DFT results

Task: estimate the r²SCAN result for Ni2B (I4/mcm).
Answer: cell volume (Z = 4) 102.3 Å³

Q: What does GGA-PBE give for Cu3Au-type NbIr3?
A: The unit cell volume is 60.29 Å³ and the number of formula units Z is 1.

Task: estimate the r²SCAN result for tetragonal Na3Sn (I4/mmm, tetragonal).
Answer: unit cell volume 220.6 Å³, number of formula units Z 2 and volume per atom 27.58 Å³

Q: What does PET-OMAD-S (machine-learned potential) give for monoclinic BaSrTi2O6 (BST 50/50) (Pm, monoclinic)?
A: The cell volume V (10 atoms) is 122.7 Å³.